[r2SCAN+rVV10] Sn₂SbSe₃ in Immm: Drude plasma frequency = 4.36 eV, Fermi velocity vF (rms) = 7.77 ×10⁵ m/s, ρ0 × λ = 22.0 ×10⁻¹⁶ Ω m², minimum unscreened plasma frequency = 3.00 eV, largest intraband plasma frequency = 5.21 eV, product of resistivity and electron mean free path along the most favourable axis = 17.8 ×10⁻¹⁶ Ω m²